1. B1 F5 Li2 (I4_1/amd, no. 141): r²SCAN compression modulus 53 GPa
2. RhIrAl2 intermetallic (Fm-3m, no. 225): r²SCAN compression modulus 233 GPa
3. sodium strontium chloride (Na2SrCl4) (Cmcm, no. 63): r2SCAN+rVV10 compression modulus 29 GPa
4. C2H6CoO6 (P2_1/c, no. 14): r2SCAN+U+rVV10 compression modulus 30 GPa
5. NH4C4H4(CH2O2N) (P-1, no. 2): r2SCAN+rVV10 compression modulus 33 GPa
6. InGaMgS4 (R3m): PBEsol compression modulus 72 GPa
7. Cl6 Cs1 Na1 Rb1 Y1 (F-43m, no. 216): PBEsol compression modulus 21 GPa
8. silver lead fluoride (AgPbF6) (P-1, no. 2): r²SCAN compression modulus 21 GPa